Computed values

According to r2SCAN+rVV10, the Va_{Ca}⁰ defect in Ca₆HfO₈ in Fm3̄m (in the calcium-rich limit) has a formation energy of 9.7 eV.
At the r2SCAN+rVV10 level, the Nb₃Br₈ bilayer shows a work of separation of 0.223 J/m², a shear stiffness of 8.5 GPa/nm and a gap between the layers' outermost nuclei of 3.206 Å.
At the v2-sregTM level, WCo₅ in Cmmm (biaxially strained by +2.4% in the (001) plane) shows a magnetic moment of 0.9 μB per atom.
According to r2SCAN+rVV10, a cubic TiRu(111)/hexagonal cadmium sulfide (0001)A stack, fit 3 (remark: this method failed a lab check: work of separation) has a work of separation of 2.50 J/m².
According to r2SCAN+rVV10, Zr₂Ti₂Fe₂As₃ in P1 has a density of states within about 0.4 eV of the Fermi level of 0.602 states/eV per atom.
At the DFT (LDA) level, CsInMo₂O₈ in P3̄m1 (remark: doubtful: it includes the strain energy of another functional's geometry) shows a formation energy of -2.2 eV per atom.
According to DFT-r2SCAN, Ba₂GaGeN in P2₁/m has a density of 5.29 g/cm³, an energy above competing phases of -46 meV/atom and a cohesive energy of 3.87 eV/atom.
At the DFT-r2SCAN level, Na3CoO2 in P42/mnm shows a vibrational free energy (50 K) of 46 meV/atom, a vibrational free energy (100 K) of 44 meV/atom, a vibrational free energy (200 K) of 29 meV/atom, a vibrational free energy (298 K) of 5 meV/atom, a vibrational free energy (600 K) of -108 meV/atom and a vibrational free energy (1000 K) of -316 meV/atom.
According to DFT-HSE06, AgAlO2 in P63/mmc (+1.5% uniaxial strain along [1-100]) has a calculated smallest direct gap of 4.141 eV.
According to r2SCAN with HSE06's shift, amorphous Ge26S74 (remark: a learned potential made the glass; this method failed a lab check: Tauc gap, between like materials) has a calculated Tauc gap of 2.281 eV.
At the r2SCAN+rVV10 shifted to the HSE06 gap level, C₁₅H₉NO₄ in P1̄ shows a calculated onset above band gap of 0.04 eV, an onset of direct absorption at 10 per μm of 2.42 eV, a direct absorption at 589 nm of 0.00 per μm and an efficiency of an ideal solar cell 0.5 μm thick by direct absorption of 14.8 %.
At the DFT-PBEsol level, Sc3FeO6 in R-3 (remark: not the ground state) shows a bulk modulus of 183 GPa.
At the DFT-r2SCAN level, CaYZnAl in P4mm (remark: metallic, and in good metals electrons carry most of the heat) shows a bulk over shear modulus of 1.48, a longitudinal sound speed of 4.94 km/s, a transverse sound speed of 2.94 km/s, a mean sound speed of 3.26 km/s, a Debye temperature of 336 K and a minimum lattice thermal conductivity of 0.72 W/(m K).
According to Meep, on r2SCAN+rVV10, cubic antiperovskite Ba₃SnO has a wire-grid extinction ratio at 248 nm of 17.5 dB and a wire-grid transmittance at 248 nm of 42 %.
According to DFT-r2SCAN, RhPtAuIn in Pmmm has an electrons per atom (filled shells, Rh 4d) of 8.4, a band centre from the Fermi level (filled shells, Rh 4d) of -1.81 eV, an electrons per atom (filled shells, Pt 5d) of 9.1, a band centre from the Fermi level (filled shells, Pt 5d) of -2.83 eV, an electrons per atom (filled shells, Au 5d) of 9.6 and a band centre from the Fermi level (filled shells, Au 5d) of -4.57 eV.
At the DFT-HSE06 level, the Va_{Se}⁰ defect in BaAu₂SiSe₄ in I222 (supercell size: 32 atoms, reference: pure elements) (remark: doubtful: it includes the strain energy of another functional's geometry) shows a formation energy of 1.6 eV.